Cd6Te5S [P31m, no. 157] / r²SCAN / electronic contribution to the dielectric constant from r2SCAN: 7.06
Mg6ZnGa [Amm2, no. 38] / r²SCAN / number of interstitial electrons per formula unit: 2.56
SiTe2 [P21/c] / r2SCAN+rVV10 / net spin moment: 0.0 μ_B/atom
GaAlS3 [C2/m] / r2SCAN+rVV10 / E_f: -0.9 eV atom⁻¹
Zr2I3Br3 [P-62m, no. 189] / r2SCAN+rVV10 / energy above the convex hull: 9 meV per atom / crystal binding energy relative to isolated atoms: 3.94 eV atom⁻¹ / crystal density: 4.71 g cm⁻³ / DFT+SOC formation energy: -1.330 eV atom⁻¹
VMnFeCo [F-43m, no. 216] / r²SCAN / average QTAIM atomic volume of V: 10.7 Å3 / average QTAIM atomic volume of Mn: 12.3 Å3 / average QTAIM atomic volume of Fe: 12.8 Å3 / average QTAIM atomic volume of Co: 13.4 Å3
MnP-type PdSi, uniaxial [010] strain of +1.5% / PBEsol+DMFT / long-time d-shell moment in the paramagnet (maximum over sites): 0.000 μ_B / maximum instantaneous local moment of a d shell: 0.780 μ_B / m*/m_band: 1.012
Y3ScO6 [R-3, no. 148], Cl-on-O substitution, 18f site at (0.03, 0.21, 0.4) / HSE / (+1/0) level relative to the valence band maximum: 5.37 eV / (+1/0) level's depth below the conduction band minimum: 0.82 eV / (0/-1) level relative to the valence band maximum: 5.71 eV / (0/-1) level's depth below the conduction band minimum: 0.48 eV
Tl3CdNi2F9 [P-3m1, no. 164] / r2SCAN+U / energy above the convex hull: 0.0 meV per atom / crystal density: 7.65 g cm⁻³ / DFT+SOC formation energy: -2.173 eV atom⁻¹
ScNbPt2Sn2 [Pmn21, no. 31] / r²SCAN / shear modulus G: 66.0 GPa / elastic modulus: 172 GPa / negative ratio of transverse to axial strain: 0.30 / crystal density: 10.2 g cm⁻³ / bulk modulus B: 144 GPa / universal anisotropy factor AU: 0.11
Na3Au2InO4 [I222, no. 23] / r²SCAN / shear modulus G: 19 GPa / elastic modulus: 49 GPa
KGeSb [P3m1] / GGA-PBEsol / softest optical mode frequency at q = 0 (negative if unstable): 87.34 cm⁻¹
SnPt3Te8 [P-3m1, no. 164], under biaxial strain of +2% in the (0001) plane / r2SCAN+D3(BJ) / computed Eg: 0.0 eV
ScZrTiIn [P4/nmm, no. 129] / r²SCAN / Vzz(Sc): -1.49 ×10²¹ V/m² / asymmetry parameter of the electric field gradient at Sc: 0.07 / magnitude of e²qQ/h at the Sc site: 7.93 MHz / highest zero-field quadrupole resonance frequency of the Sc nuclei: 1.70 MHz / Vzz(Zr): -2.37 ×10²¹ V/m² / asymmetry parameter of the electric field gradient at Zr: 0.20
non-crystalline Se-Sb-Ge (22 at.% Sb and 20 at.% Ge, balance Se) / r2SCAN+rVV10 (remark: a learned potential made the glass) / volumetric mass density: 4.83 g cm⁻³
Mg2LaPd(110) [Cmcm, no. 63], slab thickness = 11.9 Å / GGA-PBEsol / DOS near EF (about ±0.2 eV): 0.771 states/eV per atom
Tl deposited on AlP(001) / r2SCAN with HSE06 band edges (remark: this method failed a lab check: a barrier's change between two contacts on one III–V crystal; this method failed a lab check: a barrier's change between two nitrides or other such compounds on Si or Ge) / n-SBH: 1.00 eV / p-SBH: 1.26 eV
Ba2Pt3InSn4 [P-4m2, no. 115] / r²SCAN / unscreened Drude plasma energy: 4.48 eV / lowest of the three principal unscreened plasma energies: 3.22 eV / ħω of the lowest plasmon: 11.72 eV / plasmonic quality factor −ε1/ε2 at 633 nm: 0.35 / solar absorptance of an opaque sample: 42 % / luminous transmittance of a 10 nm thick film: 35 %
WRu5 [P-62m, no. 189] / GGA-PBEsol / DOS near EF (about ±0.2 eV): 0.755 states/eV per atom / Voigt–Reuss–Hill shear modulus: 204.2 GPa / isotropic Young's modulus in the Voigt–Reuss–Hill (VRH) scheme: 511.1 GPa / stiffness matrix element C11: 602.5 GPa / stiffness matrix element C12: 215.0 GPa / stiffness matrix element C13: 191.2 GPa
ZnSiAsP [I212121, no. 24], p-type carriers / HSE06 + spin-orbit coupling / maximum power factor divided by relaxation time at 300 K: 12 ×10¹⁰ W/(m K² s) / maximum power factor divided by relaxation time at 600 K: 41 ×10¹⁰ W/(m K² s) / maximum power factor divided by relaxation time at 900 K: 77 ×10¹⁰ W/(m K² s)
Ta2Pd3S8 [Pbam] / HSE / computed Eg: 1.6 eV
C24H16N8O12 [P-1, no. 2] / HSE / computed direct band gap: 3.07 eV / computed band gap including spin-orbit coupling: 3.03 eV
MgPd8 [I4/mmm] / r²SCAN / 4d orbital population per Pd atom (occupied states): 9.3 / palladium 4d band centre (filled states only, Fermi level at zero): -2.50 eV
K2Mg2AsP [P4mm, no. 99], Ba-on-K substitution, 1b (0.5, 0.5, 0.28) / HSE / (+1/0) level relative to the valence band maximum: 2.24 eV / (+1/0) level's depth below the conduction band minimum: 0.03 eV
Co2Pd2GaAs [Amm2, no. 38], double counting: fixed, bands: pbesol, kelvin: 600 / PBEsol+DMFT at 600 K with a fixed double counting / relative DMFT spectral weight of the magnetic ions at the poorer gap edge (taken as 0 for no gap or a gap set by a wide band): 0.00 %
MnP-type CrAs / RPBE (remark: in its own antiferromagnetic order) / net spin moment: 0.0 μ_B/atom [experiment: CrAs (zincblende, F-43m): saturation moment per atom = 1.5 μB (film, 300 K, epitaxial on GaAs(001), field in plane, SQUID magnetometry)]
I41/amd WB(001) on I41/amd MoB(001) / r2SCAN+rVV10 / interface separation energy: 6.12 J/m^2 / shortest film–substrate distance: 1.86 Å / work function of the film minus that of the substrate: -0.0180 eV
C12H8FeN2 [P21/m, no. 11] / r2SCAN+rVV10 / E_f: 0.1 eV atom⁻¹
CsNdP4O12 [P21, no. 4] / HSE / electronic contribution to the dielectric constant: 2.38 / n: 1.54 / birefringence: 0.006 / reflectivity below the band gap: 0.046 / αel: 21.7 Å³ per formula unit
Ti3TaC2N2 [R-3m] / r²SCAN / C_abs/V of a small sphere in water (400–700 nm): 25 μm²/μm³ / C_abs/V of a small sphere in water (700–1350 nm): 7.4 μm²/μm³
Sr2LaMg2In2 [R-3m, no. 166] / r²SCAN / dNN(Mg–In): 2.92 Å / dNN(La–Mg): 3.36 Å / dNN(Sr–In): 3.58 Å
Ga2SbP [P-4m2] / LDA / computed Eg: 0.2 eV